{"compound": "ZnPt2In", "space_group": "Cmcm", "method": "r2SCAN+D3(BJ)+SOC", "volume [Å³/atom]": 15.7}
{"compound": "Y3SbTe2", "space_group": "No. 164", "method": "r2SCAN+rVV10", "volume [Å³/atom]": 29.2}